Computed values

r2SCAN predicts that defect chalcopyrite HgGa2Se4 has a formation energy of -0.60 eV/atom.

PBE0-1/3+SOC predicts that Cd2Hg2STe3 in P3m1 (+1% (0001) biaxial strain, out-of-plane dimension fixed) has a theoretical smallest direct gap of 1.068 eV, an energy relative to the unstrained cell of 2.043 meV/atom and a mean in-plane stress, positive in tension of 0.990 GPa.

r2SCAN predicts that SrPd2Sb2 in P4/nmm has a states at the Fermi level of 0.41 per eV per atom.

r2SCAN gives intermetallic ScAuGa2 in P4/mmm a states at the Fermi level per eV per atom of its element (Sc 3d) of 0.66, a states at the Fermi level per eV per atom of its element (Au 5d) of 0.13, a states at the Fermi level per eV per atom of its element (Ga 4s) of 0.043 and a states at the Fermi level per eV per atom of its element (Ga 4p) of 0.24.

r2SCAN gives the zirconium iridium silicide ZrIrSi in P-62m a volume of 16.0 Å³/atom.

r2SCAN predicts that Sr2Pb2Cu3CmO8 in P2/m has an energy above hull of 12 meV/atom, a cohesive energy of 4.83 eV/atom, a density of 8.22 g/cm³, a net moment of 0.00 μB per formula unit and a formation energy with spin-orbit coupling of -1.835 eV/atom.

r2SCAN predicts that La5AgTi2O7S5 in Pnma has a theoretical least direct gap of 1.90 eV. Experimentally, it has a band gap of 2.2 eV.

r²SCAN+D4 predicts that a (1 0 0) slab of gallium aluminum phosphide GaAlP2 in C2/m (6.4 Å slab) has a surface electron affinity of 3.10 eV.

r2SCAN predicts that intermetallic Sr2AgAu6Al in C2/m has a reflectance (450 nm) of 59 %, a reflectance (550 nm) of 61 %, a reflectance (633 nm) of 63 % and a reflectance (650 nm) of 63 %.

r2SCAN gives Sc2ZrAl in I4/mmm an interband ε2 (0.5 eV) of 50, an interband ε2 (0.75 eV) of 43, an interband ε2 (1 eV) of 34, an interband ε2 (1.25 eV) of 30, an interband ε2 (1.5 eV) of 28 and an interband ε2 (2 eV) of 21.

r²SCAN+rVV10 predicts that the rubidium cerium zirconium selenide Rb3Ce3ZrSe8 in R-3m has a quadrupole coupling size (Zr) of 2.21 MHz and a highest NQR line (Zr) of 0.662 MHz.

r2SCAN predicts that intermetallic Sr3Mg3Al8 in Immm has a unscreened plasma energy of free electrons of 3.42 eV, a least unscreened plasma energy over polarisations of 2.49 eV, a lowest plasmon of 12.27 eV, a plasmonic quality −ε1/ε2 at 633 nm of 0.03, a sunlight absorbed by an opaque piece of 38 % and a daylight through a 10 nm film of 15 %.